Simulation summary

Crystal, Space group, Method, Conventional cell volume (hexagonal axes) [Å³], Number of formula units Z
Al2CO, R-3m, r2SCAN, 237.6, 6